Calculated properties

Sc4Hf3TaN8 (R-3m, #166) by r2SCAN meta-GGA => calculated energy gap including spin-orbit interaction 0.00 eV